crystal; space group; functional; unit cell volume (Z = 2) [Å³]
monoclinic Li2BaSiSTeSe2; Cm; LDA; 390.6
orthorhombic Re-Ni compound ReNi; Pmma; r²SCAN; 50.00